Computed values

Cs3TlTe4 in Immm; r2SCAN+rVV10 shifted to the HSE06 gap; refractive index n_a at 589 nm 1.98; n (E ∥ b, λ = 589 nm) 3.30; real part of the refractive index for E ∥ c at 589 nm 2.34